TaTi3Mo2 (space group P4/mmm, #123) was studied in r²SCAN, where its cell volume equals 99.78 Å³ and its number of formula units Z equals 1.